[r2SCAN meta-GGA] dhcp La (P6_3/mmc, no. 194): highest mode slope = 2.8 cm-1/GPa, highest mode Gruneisen parameter = 0.90, least Gruneisen parameter of modes from 50 cm-1 = 0.8, bulk modulus = 23 GPa [lab value: bulk modulus = 28 GPa (hexagonal)]
[r2SCAN meta-GGA] α-Zn3(BO3)(PO4): highest mode slope = 9.4 cm-1/GPa, highest mode Gruneisen parameter = 0.74, least Gruneisen parameter of modes from 50 cm-1 = -1.7, bulk modulus = 103 GPa